{"formula": "Ba₂Au₄In₂Ga", "sg": "I4/mmm, No. 139", "xc": "DFT (r2SCAN)", "unit cell volume (Z = 2) [Å³]": 469.1}
{"formula": "TiMnCu₄Ga₂", "sg": "P4/mmm, No. 123", "xc": "DFT (r2SCAN)", "unit cell volume (8 atoms) [Å³]": 105.4}
{"formula": "MoAl", "sg": "R-3m, No. 166", "xc": "DFT (PBE)", "conventional cell volume (hexagonal axes) [Å³]": 94.00, "number of atoms in the cell": 6}
{"formula": "C9H16N3O2P", "sg": "P21", "xc": "r2SCAN+rVV10", "cell volume V (Z = 2) [Å³]": 510.3}
{"formula": "HfTa3Ga2", "sg": "Fmm2", "xc": "DFT (r2SCAN)", "cell volume (Z = 4) [Å³]": 415.2}
{"formula": "chalcopyrite-type NaPN₂", "xc": "r2SCAN+rVV10", "cell volume V (16 atoms) [Å³]": 170.4}
{"formula": "Mg2RuO4", "sg": "P4122", "xc": "hybrid DFT (HSE06)", "volume of the conventional unit cell [Å³]": 304.6, "number of formula units Z": 4}
{"formula": "MoTe₄Br", "sg": "P-1, No. 2", "xc": "r2SCAN+rVV10", "cell volume [Å³]": 366.5, "number of atoms in the cell": 12, "volume per atom [Å³]": 30.54}
{"formula": "Cu3Au-type Pt₃Mg", "xc": "DFT (PBEsol)", "volume of the conventional unit cell (Z = 1) [Å³]": 59.77}
{"formula": "ordered Rb₀.₈Na₀.₂I", "sg": "R-3m, No. 166", "xc": "r2SCAN+rVV10", "cell volume (hexagonal axes) [Å³]": 1356, "number of atoms in the cell": 30}
{"formula": "Sc₂SnSe₅", "sg": "C2/c, No. 15", "xc": "r2SCAN+rVV10", "volume of the conventional unit cell [Å³]": 805.4, "number of atoms in the cell": 32, "volume per atom [Å³]": 25.17}
{"formula": "KCdCl₂Br", "sg": "P4/mmm, No. 123", "xc": "SCAN+rVV10", "cell volume [Å³]": 145.3, "number of formula units Z": 1}
{"formula": "BaAuZn₂P", "sg": "I4mm, No. 107", "xc": "DFT (r2SCAN)", "cell volume V [Å³]": 213.3, "number of formula units Z": 2, "volume per atom [Å³]": 21.33}
{"formula": "FeC", "sg": "F-43m, No. 216", "xc": "r2SCAN+rVV10", "cell volume V (Z = 4) [Å³]": 74.56}
{"formula": "In₂Ga₄O₉", "sg": "P6₃/mcm, No. 193", "xc": "DFT (r2SCAN)", "conventional cell volume (30 atoms) [Å³]": 330.6, "volume per atom [Å³]": 11.02}
{"formula": "AgAuV₂Mo₂O₁₂", "sg": "P2/c, No. 13", "xc": "r2SCAN+U", "volume of the conventional unit cell (Z = 2) [Å³]": 470.5}
{"formula": "LuYTa₂O₈", "sg": "P2, No. 3", "xc": "MACE-MPA-0 (machine-learned potential)", "unit cell volume (12 atoms) [Å³]": 151.1}
{"formula": "CSi₂Ge₂", "sg": "Cm, No. 8", "xc": "HSE12s", "volume of the unit cell [Å³]": 332.6, "number of atoms in the cell": 20, "volume per atom [Å³]": 16.63}
{"formula": "diamond (C)", "xc": "AM05", "cell volume [Å³]": 44.81, "number of atoms in the cell": 8, "volume per atom [Å³]": 5.601}
{"formula": "half-Heusler LiMgAs", "xc": "DFT (PBEsol)", "unit cell volume (12 atoms) [Å³]": 233.0}
{"formula": "ZnHfO₃", "sg": "Amm2, No. 38", "xc": "MACE-MPA-0 (machine-learned potential)", "unit cell volume (Z = 2) [Å³]": 175.9}
{"formula": "α-Ta₅Si₃", "sg": "I4/mcm, No. 140", "xc": "DFT (PBE)", "unit cell volume (Z = 4) [Å³]": 514.1}
{"formula": "Li2TaNbO6", "sg": "I4mm", "xc": "DFT (PBEsol)", "volume of the unit cell [Å³]": 246.8, "number of atoms in the cell": 20, "volume per atom [Å³]": 12.34}
{"formula": "NbMoS₂Se₂", "sg": "P-6m2, No. 187", "xc": "r2SCAN+D3(BJ)", "conventional cell volume (Z = 1) [Å³]": 119.2}
{"formula": "ScBS₃", "sg": "R-3c, No. 167", "xc": "PET-MAD-S 1.6 (machine-learned potential)", "volume of the unit cell (hexagonal axes, Z = 6) [Å³]": 578.6}
{"formula": "Pd4BiAs3", "sg": "Imm2", "xc": "DFT (r2SCAN)", "volume of the unit cell (Z = 2) [Å³]": 295.5}
{"formula": "VMoSi", "sg": "P-62m", "xc": "PET-OMat-S (machine-learned potential)", "volume of the unit cell [Å³]": 124.8, "number of formula units Z": 3, "volume per atom [Å³]": 13.87}
{"formula": "BaLaCu2Ge2", "sg": "P4mm", "xc": "DFT (r2SCAN)", "unit cell volume (Z = 1) [Å³]": 142.0}
{"formula": "BaB₄Se₇", "sg": "Pmn2₁, No. 31", "xc": "DFT (r2SCAN)", "volume of the conventional unit cell (24 atoms) [Å³]": 477.4, "volume per atom [Å³]": 19.89}
{"formula": "BiAs₂Te₃I₃", "sg": "P31m, No. 157", "xc": "DFT (r2SCAN)", "volume of the conventional unit cell (9 atoms) [Å³]": 328.6, "volume per atom [Å³]": 36.51}
{"formula": "ScIrCo4", "sg": "F-43m", "xc": "hybrid DFT (HSE06)", "cell volume [Å³]": 313.6, "number of formula units Z": 4}
{"formula": "Mg₂Pt₉Pd", "sg": "P4/mmm, No. 123", "xc": "rev-vdW-DF2", "unit cell volume (12 atoms) [Å³]": 183.0}